DFT results

Crystal; Space group; Case; Functional; Remark; Effective mass of electrons [m_e]
Ba₂NO₃Ta; Immm, #71; -; r2SCAN; -; 0.31
F₇SnTl; P2₁/c, #14; -; r2SCAN; -; 0.43
Rb5O2F; Cmcm; -; r2SCAN+rVV10; -; 0.49
CdF₉Ni₂Rb₃; P3̄m1, #164; -; r2SCAN+U; -; 2.90
ClO₆PtRb; P312, #149; -; r2SCAN+D3(BJ)-ATM; doubtful; 1.61
Al₂In₂P₃Sb; Pmm2, #25; -; r2SCAN; doubtful; 0.22
Br₂Cl₄K₂Th; I4/mmm, #139; -; r2SCAN+rVV10; -; 9.00
Pb2SnZnSe4; Pm; -; r2SCAN; -; 0.48
AlTi2VO6; P1; -; r2SCAN+U; -; 8.50
As₂Br₂MoW; P3m1, #156; -1% biaxial strain in the (0001) plane; TASK; -; 0.54
tin(IV) nitride; R3̄m, #166; -; mBJ; -; 0.13
C₆H₅AgN₂O₂S; P2₁/c, #14; -; r2SCAN+rVV10; -; 13.00